Computed values

At the r2SCAN with HSE06 band edges level, the interface between IrSi and InGaP2(001) (remark: this method failed a lab check: a barrier's change between two contacts on one III–V crystal; this method failed a lab check: a barrier's change between two nitrides or other such compounds on Si or Ge) shows an E_c − E_F at the interface of 0.913 eV and an E_F − E_v at the interface of 0.820 eV. According to r2SCAN+rVV10 with HSE06 band edges, the body-centered tetragonal In(101)/tetragonal KInTe2(100) interface (remark: this method failed a lab check: a barrier's change between two metals on one substrate) has an E_c − E_F at the interface of 0.0521 eV and an E_F − E_v at the interface of 1.56 eV. According to r2SCAN+rVV10 with HSE06 band edges, P-3m1 Ta2C(01-11) on Ia-3 La2O3(110) (remark: this method failed a lab check: a barrier's change between two metals on one substrate) has an E_c − E_F at the interface of 1.07 eV and an E_F − E_v at the interface of 3.84 eV. According to r2SCAN with HSE06 band edges, the interface between ReSi and CdTe(001) (remark: this method failed its lab check) has an E_c − E_F at the interface of 0.53 eV and an E_F − E_v at the interface of 0.71 eV. At the r2SCAN with HSE06 band edges level, the interface between Bi and N-terminated diamond(110) (remark: this method failed its lab check) shows an E_c − E_F at the interface of 1.69 eV and an E_F − E_v at the interface of 3.61 eV. At the r2SCAN+rVV10 with HSE06 band edges level, the L12 ThRh3(100)/CsCl-type TlCl(110) interface (remark: this method failed a lab check: a barrier's change between two metals on one substrate) shows an E_c − E_F at the interface of 0.486 eV and an E_F − E_v at the interface of 1.78 eV. According to HSE06, C in place of Si at the interface of C54-TiSi2(311) on Si(111) (1.3×10¹⁴ per cm²) (remark: another sort of site lies lower; a lone dopant may differ; an idealized interface; the same calculation in r2SCAN failed its lab check) has a Schottky barrier height for electrons of 0.46 eV and a p-type SBH of 0.69 eV. According to r2SCAN with HSE06 band edges, the interface between La and O-terminated diamond(001) (remark: this method failed its lab check) has an E_c − E_F at the interface of 4.11 eV and an E_F − E_v at the interface of 1.19 eV. At the r2SCAN with HSE06 band edges level, the interface between Sn and AlGaAs2(001) (remark: this method failed a lab check: a barrier's change between two contacts on one III–V crystal; this method failed a lab check: a barrier's change between two nitrides or other such compounds on Si or Ge) shows an E_c − E_F at the interface of 0.83 eV and an E_F − E_v at the interface of 0.91 eV. At the r2SCAN+rVV10 with HSE06 band edges level, Ni(001)/Ga2O3(0001) (corundum structure) shows an E_c − E_F at the interface of 1.38 eV. Measurements on Ni on Ga2O3 find a Schottky barrier for electrons of 1.13 eV (film, XPS). At the r2SCAN with hybrid band edges level, amorphous Hf0.9Y0.1O1.19N0.51 on 4H-SiC (remark: a learned potential made the glass; this method failed a lab check: barrier for electrons) shows a conduction band offset of the insulator with respect to the semiconductor of 0.08 eV. At the r2SCAN+rVV10 with HSE06 band edges level, the fcc Au(110)/rhombohedral CaGa2As2(11-20) interface (remark: this method failed a lab check: a barrier's change between two metals on one substrate) shows an E_c − E_F at the interface of 0.772 eV and an E_F − E_v at the interface of -0.369 eV. At the r2SCAN+rVV10 with HSE06 band edges level, the orthorhombic TiGe2(010)/TiSi2-type RuAl2(111) interface (remark: this method failed a lab check: a barrier's change between two metals on one substrate) shows an E_c − E_F at the interface of 0.81 eV and an E_F − E_v at the interface of -0.21 eV. At the r2SCAN+rVV10 with HSE06 band edges level, the hexagonal Zr(10-10)/α-CdP2(100) interface (remark: this method failed a lab check: a barrier's change between two metals on one substrate) shows an E_c − E_F at the interface of 0.893 eV and an E_F − E_v at the interface of 1.22 eV. According to r2SCAN with HSE06 band edges, the interface between NiGa and ZnSe(110) (remark: this method failed a lab check: a barrier's change between two contacts on one III–V crystal; this method failed a lab check: a barrier's change between two nitrides or other such compounds on Si or Ge) has an E_c − E_F at the interface of 1.18 eV and an E_F − E_v at the interface of 1.11 eV. At the r2SCAN+rVV10 with HSE06 band edges level, Fm-3m Pb(100) on I4/mmm K2MgH4(001) (remark: this method failed a lab check: a barrier's change between two metals on one substrate) shows an E_c − E_F at the interface of 2.75 eV and an E_F − E_v at the interface of 1.86 eV.